When Ba2CrSbO6 (Fm-3m) is calculated with PBEsol+U (remark: other calculations of this phase find no net moment), the total magnetic moment is 3.0 μB per formula unit.
When Cu$_2$NaK$_2$Cl$_6$ (C2/m) is calculated with r2SCAN+U+rVV10, the total magnetic moment is 1.00 μB per formula unit.
We ran r2SCAN on Sr2CO4 (P-3m1) and found that its total magnetic moment is 0.00 μB per formula unit.
When Fe$_3$Ta (P3m1) is calculated with r2SCAN, the total magnetic moment is 6.71 μB per formula unit.
When Co$_2$Fe$_2$Ge (R$\bar{3}$m) is calculated with r2SCAN, the total magnetic moment is 8.59 μB per formula unit.
When Bi$_8$PbSb$_4$As$_3$ (R3m) is calculated with r2SCAN+rVV10, the total magnetic moment is 0.00 μB per formula unit.
We ran N12 on Al$_3$Co$_8$Si$_5$ (P1) (remark: another spin order may be lower) and found that its total magnetic moment is 2.67 μB per formula unit.
We ran vdW-DF-cx on Sb$_3$Te$_4$ (R$\bar{3}$m) and found that its total magnetic moment is 0.00 μB per formula unit.